DFT results

[DFT (r2SCAN)] YPd2Zn5 intermetallic (Immm): unit cell volume (Z = 2) = 271.0 Å³
[r2SCAN+U] copper oxide (CuO) (P3_221): cell volume V = 58.20 Å³, number of formula units Z = 3
[DFT (r2SCAN)] Ba2SrGa2Sn2 intermetallic (Immm): unit cell volume = 473.1 Å³, number of formula units Z = 2
[DFT (r2SCAN)] LaMoN3 (P21/m): unit cell volume = 168.7 Å³, number of atoms in the cell = 10
[PW91] In2GaAlO6 (P-6m2): volume of the unit cell = 118.0 Å³, number of atoms in the cell = 10, volume per atom = 11.80 Å³
[DFT (PBEsol)] silver aluminum selenide (AgAlSe2) (P3m1): conventional cell volume (4 atoms) = 83.46 Å³, volume per atom = 20.86 Å³
[r2SCAN+rVV10] Sc3Pt2In3 (P-62m): conventional cell volume (8 atoms) = 159.9 Å³, volume per atom = 19.99 Å³
[DFT (PBEsol)] Cs2Pb2BrCl5 (I4/mmm): volume of the conventional unit cell = 721.9 Å³, number of formula units Z = 2
[DFT-LDA] strontium palladium bromide (SrPdBr6) (R-3): unit cell volume (hexagonal axes, 24 atoms) = 667.5 Å³
[vdW-DF-C09] ordered CuS0.5Te0.5 (R3m): unit cell volume (hexagonal axes, 24 atoms) = 498.1 Å³, volume per atom = 20.76 Å³
[r2SCAN+rVV10] La3AuGeSe7 (P6_3): unit cell volume (Z = 2) = 621.1 Å³
[DFT (r2SCAN)] tungsten osmium boride (W2OsB2) (Immm): conventional cell volume = 112.9 Å³, number of formula units Z = 2
[DFT (PBEsol)] HfZr6VN8 (P2/m): conventional cell volume = 182.2 Å³, number of formula units Z = 1
[DFT (r2SCAN)] sodium neptunium tantalum oxide (NaNpTaO6) (P-31c): unit cell volume = 257.4 Å³, number of formula units Z = 2
[DFT-LDA] GeS2 (P42/nmc): volume of the conventional unit cell = 123.2 Å³, number of formula units Z = 2, volume per atom = 20.54 Å³
[DFT (PBEsol)] 3C-GaP: unit cell volume = 160.8 Å³, number of atoms in the cell = 8, volume per atom = 20.10 Å³
[DFT (r2SCAN)] ZrTiW4 intermetallic (F-43m): unit cell volume = 428.6 Å³, number of formula units Z = 4
[DFT (PBEsol)] Ti2Ni3Zn intermetallic (P-3m1): cell volume = 150.2 Å³, number of atoms in the cell = 12
[DFT (PBEsol)] hafnium rhodium oxide (Hf3RhO) (Cmcm): cell volume V = 317.8 Å³, number of formula units Z = 4, volume per atom = 15.89 Å³
[r2SCAN+D3(BJ)] aluminum sulfide (AlS) (P-3m1): volume of the unit cell = 87.05 Å³, number of atoms in the cell = 4
[HSEsol] Ba3Os2RuRh3P6 (F222): volume of the unit cell (60 atoms) = 1157 Å³
[DFT (r2SCAN)] G-La2Si2O7 (P21/c): cell volume = 631.4 Å³, number of atoms in the cell = 44, volume per atom = 14.35 Å³
[r2SCAN+rVV10] Mo4S8I (P2/m): unit-cell volume (13 atoms) = 274.9 Å³, volume per atom = 21.15 Å³
[DFT (PBEsol)] RbKP2F8 (C2): volume of the conventional unit cell = 423.0 Å³, number of formula units Z = 2
[r2SCAN+U] nickel gold fluoride (Ni2AuF6) (P2_1/c): volume of the conventional unit cell = 224.6 Å³, number of formula units Z = 2
[r2SCAN+U] La5V2O12 (C2): cell volume = 572.7 Å³, number of atoms in the cell = 38, volume per atom = 15.07 Å³
[MACE-MPA-0 (machine-learned potential)] ScNb4 intermetallic (C2/m): unit cell volume (Z = 2) = 188.6 Å³, volume per atom = 18.86 Å³
[MACE-MPA-0+D3(BJ) (machine-learned potential)] rubidium silver oxide (RbAgO2) (Cmcm) (remark: doubtful: it relaxed to a cell whose proportions differ from the given one's by over 8%): conventional cell volume (Z = 4) = 325.6 Å³
[hybrid DFT (HSE06)] Li2Nb4O11 (R3c): volume of the conventional unit cell (hexagonal axes, 102 atoms) = 1222 Å³, volume per atom = 11.98 Å³
[DFT (PBEsol)] scandium thallium selenide (ScTlSe2) (R-3m): unit-cell volume (hexagonal axes, 12 atoms) = 300.0 Å³
[DFT (PBEsol)] B3 AlAs: volume of the unit cell = 183.4 Å³, number of formula units Z = 4, volume per atom = 22.92 Å³
[DFT (PBEsol)] zinc tin oxide (ZnSnO3) (C2/m): unit cell volume (20 atoms) = 270.0 Å³